Formula  Symmetry  Functional  Result
ScCu5Ga7  Imm2  r2SCAN  energy above the hull (EAH) 31 meV atom⁻¹; E_coh 3.57 eV per atom; DOS at the Fermi level 0.24 per eV per atom; γ_bare 7.5 mJ/(mol K²); ρ 7.57 g/cm^3
HfTa2Al4  I4/mmm  r2SCAN  energy above the hull (EAH) 44 meV atom⁻¹; E_coh 5.60 eV per atom; DOS at the Fermi level 0.26 per eV per atom; γ_bare 4.27 mJ/(mol K²); ρ 8.92 g/cm^3; energy of formation including the spin-orbit interaction -0.368 eV per atom
NbVW14  Cmmm  r2SCAN  energy above the hull (EAH) 10 meV atom⁻¹; E_coh 7.70 eV per atom; DOS at the Fermi level 0.37 per eV per atom; γ_bare 13.9 mJ/(mol K²); ρ 17.79 g/cm^3; energy of formation including the spin-orbit interaction -0.034 eV per atom
Sr3Pd4In7  C2/m  r2SCAN  energy above the hull (EAH) 29 meV atom⁻¹; E_coh 3.41 eV per atom; DOS at the Fermi level 0.37 per eV per atom; γ_bare 12.3 mJ/(mol K²); ρ 7.45 g/cm^3
PdPt6Cu  P4/mmm  r2SCAN  energy above the hull (EAH) 0.0 meV atom⁻¹; E_coh 5.35 eV per atom; DOS at the Fermi level 1.02 per eV per atom; γ_bare 19.12 mJ/(mol K²); ρ 18.82 g/cm^3; energy of formation including the spin-orbit interaction -0.083 eV per atom
V4AuC2As  P-6m2  r2SCAN  energy above the hull (EAH) 52 meV atom⁻¹; E_coh 5.54 eV per atom; DOS at the Fermi level 0.67 per eV per atom; γ_bare 12.64 mJ/(mol K²); ρ 8.56 g/cm^3; energy of formation including the spin-orbit interaction -0.521 eV per atom
WFe5  P4/mmm  r2SCAN  energy above the hull (EAH) 72 meV atom⁻¹; E_coh 5.14 eV per atom; DOS at the Fermi level 0.68 per eV per atom; γ_bare 9.60 mJ/(mol K²); ρ 10.46 g/cm^3; energy of formation including the spin-orbit interaction 0.075 eV per atom
Ca3PuTi4O12  Pm  r2SCAN+U  energy above the hull (EAH) 0.0 meV atom⁻¹; DOS at the Fermi level 0.18 per eV per atom; γ_bare 8.6 mJ/(mol K²); ρ 5.45 g/cm^3; energy of formation including the spin-orbit interaction -3.441 eV per atom
Y4SiN3  P63/mmc  r2SCAN  energy above the hull (EAH) 115 meV atom⁻¹; E_coh 6.02 eV per atom; DOS at the Fermi level 0.14 per eV per atom; γ_bare 2.64 mJ/(mol K²); ρ 5.27 g/cm^3
Mg17IrZn11  Cm  r2SCAN  energy above the hull (EAH) 33 meV atom⁻¹; E_coh 1.93 eV per atom; DOS at the Fermi level 0.28 per eV per atom; γ_bare 19.1 mJ/(mol K²); ρ 4.23 g/cm^3; energy of formation including the spin-orbit interaction -0.117 eV per atom
Ti3ZnB4  Pmmm  r2SCAN  energy above the hull (EAH) 14 meV atom⁻¹; E_coh 5.93 eV per atom; DOS at the Fermi level 0.18 per eV per atom; γ_bare 3.44 mJ/(mol K²); ρ 5.17 g/cm^3
Ti3In  P21/m  r2SCAN  energy above the hull (EAH) 0.0 meV atom⁻¹; E_coh 4.31 eV per atom; DOS at the Fermi level 0.65 per eV per atom; γ_bare 6.08 mJ/(mol K²); ρ 5.85 g/cm^3